{"compound": "amorphous Ge–As–Sb–S (21 at.% Ge, 14 at.% As, 27 at.% Sb and 38 at.% S)", "method": "r2SCAN+rVV10", "remark": "a learned potential made the glass", "harmonic heat capacity (100 K) [J/(g K)]": 0.221, "harmonic heat capacity (150 K) [J/(g K)]": 0.273, "harmonic heat capacity (200 K) [J/(g K)]": 0.301, "harmonic heat capacity (250 K) [J/(g K)]": 0.317, "harmonic heat capacity (300 K) [J/(g K)]": 0.327, "harmonic heat capacity (400 K) [J/(g K)]": 0.338}
{"compound": "amorphous C54Si28N18 at 2.683 g/cm³", "method": "r2SCAN+rVV10", "remark": "a learned potential made the glass; the alloy has partly unmixed", "harmonic heat capacity (100 K) [J/(g K)]": 0.147, "harmonic heat capacity (150 K) [J/(g K)]": 0.304, "harmonic heat capacity (200 K) [J/(g K)]": 0.463, "harmonic heat capacity (250 K) [J/(g K)]": 0.608, "harmonic heat capacity (300 K) [J/(g K)]": 0.734, "harmonic heat capacity (400 K) [J/(g K)]": 0.931}
{"compound": "amorphous titanium zirconium silicon oxide (Zr/(Ti+Zr+Si) = 0.27, Si/(Ti+Zr+Si) = 0.08)", "method": "r2SCAN+rVV10", "remark": "a learned potential made the glass", "harmonic heat capacity (500 K) [J/(g K)]": 0.727, "harmonic heat capacity (600 K) [J/(g K)]": 0.756}
{"compound": "amorphous ZnSiOx (Zn:Si = 78:22)", "method": "r2SCAN+rVV10", "remark": "a learned potential made the glass", "harmonic heat capacity (500 K) [J/(g K)]": 0.634, "harmonic heat capacity (600 K) [J/(g K)]": 0.657}